indium yttrium nitride InYN2 (space group R3m)
functional: BLYP
cell volume V (hexagonal axes): 214.7 Å³
number of atoms in the cell: 12

Ba3Ca2Ag2 (space group C2/m)
functional: DFT-r2SCAN
cell volume V (14 atoms): 583.1 Å³

thorium titanium nitride ThTi6N2 (space group P1)
functional: DFT-r2SCAN
cell volume V (Z = 6): 839.2 Å³

RbCdBr3 (rubidium cadmium bromide) (space group Pnma)
functional: DFT-r2SCAN
cell volume V (Z = 4): 639.4 Å³

intermetallic YHfOsIr (space group P4mm)
functional: DFT-PBE
cell volume V (4 atoms): 75.08 Å³

titanium tin selenide TiSnSe4 (space group Imma)
functional: DFT-r2SCAN
cell volume V: 606.4 Å³
number of atoms in the cell: 24

intermetallic RhPtZn3Sn2 (space group P6_3/mmc)
functional: DFT-r2SCAN
cell volume V (14 atoms): 248.6 Å³

indium gallium phosphide In3Ga2P5 (space group I-4m2)
functional: DFT-r2SCAN
cell volume V: 468.7 Å³
number of formula units Z: 2

SrBiCoRuO6 (space group Pc)
functional: r2SCAN+U
cell volume V: 248.2 Å³
number of atoms in the cell: 20

sodium gallium tin oxide NaGaSnO4 (space group I-4)
functional: MS1
cell volume V (Z = 2): 226.0 Å³
volume per atom: 16.14 Å³

AlBr4Cl2Lu (space group C2)
functional: optB88-vdW
cell volume V: 455.5 Å³
number of atoms in the cell: 16
volume per atom: 28.47 Å³

Al2CO5 (space group P6_3/mmc)
functional: r2SCAN+rVV10
cell volume V: 180.2 Å³
number of formula units Z: 2